| Formula | Symmetry | Functional | Result |
|---|---|---|---|
| Zr2GaC | C2/m | HSE03 | cell volume (Z = 2) 134.6 Å³ |
| ZrAlSe | P4/nmm | HSE06 | cell volume 117.7 Å³; number of atoms in the cell 6; volume per atom 19.61 Å³ |
| Y2ScZrO5N | P31m | r2SCAN | cell volume 410.1 Å³; number of atoms in the cell 30 |
| LaIrSbO6 | P312 | r2SCAN | cell volume (Z = 1) 125.8 Å³ |
| copper germanium selenide (Cu2GeSe3) | Fdd2 | PBEsol | cell volume (96 atoms) 2043 Å³ |
| LaZnSbN | R3m | HSEsol+SOC | cell volume (hexagonal axes) 269.3 Å³; number of atoms in the cell 12 |
| ZrRuAg2 | P4/mmm | AM05 | cell volume 65.54 Å³; number of atoms in the cell 4 |
| Ti3RuAl3Sn2 | P-62m | r2SCAN | cell volume (9 atoms) 160.6 Å³ |
| CsLi3Ta4O12 | Im-3 | N12 | cell volume (40 atoms) 454.4 Å³ |
| Ni4AuIn | C2/m | vdW-DF-C09 | cell volume 156.7 Å³; number of formula units Z 2; volume per atom 13.06 Å³ |
| HfNb3S8 | P-3m1 | PBE+D3(BJ) | cell volume 227.3 Å³; number of formula units Z 1 |
| CoNi2Pt3Al6 | Pm | r2SCAN | cell volume (12 atoms) 156.6 Å³ |